crystal & symmetry & theory & result \\
\hline
LiMnTiI6 & P312 & r2SCAN+U+rVV10 & conventional cell volume (9 atoms) 301.5 Å³ \\
FeRh6Ga5 & Cmmm & r2SCAN & conventional cell volume (24 atoms) 323.3 Å³ \\
TaMoPt6 & Pmm2 & r2SCAN & conventional cell volume 123.1 Å³; number of formula units Z 1; volume per atom 15.39 Å³ \\
NiIrSn2 & Pnnm & r2SCAN & conventional cell volume 147.4 Å³; number of formula units Z 2 \\
Janus SnSSe & P3m1 & PET-OMAD-S+D3(BJ) (machine-learned potential) & conventional cell volume 66.82 Å³; number of formula units Z 1 \\
SiC3 & P-4m2 & PET-OMat-S (machine-learned potential) & conventional cell volume (4 atoms) 32.40 Å³ \\
Zr2Ti3VO2 & Imm2 & HSE12s & conventional cell volume 225.9 Å³; number of atoms in the cell 16 \\
Pb2HgS2Cl2 & C2/m & r2SCAN & conventional cell volume 415.6 Å³; number of atoms in the cell 14 \\
YTiF6 & Fm-3m & LDA & conventional cell volume 543.1 Å³; number of atoms in the cell 32 \\
Fe2CoAu & P4/mmm & EAM (force field) & conventional cell volume (4 atoms) 49.80 Å³; volume per atom 12.45 Å³ \\
Ti2PdN & P6_3/mmc & r2SCAN & conventional cell volume 101.4 Å³; number of formula units Z 2 \\
β-hafnium nitride iodide & - & r2SCAN+D4 & conventional cell volume (hexagonal axes) 376.2 Å³; number of atoms in the cell 18 \\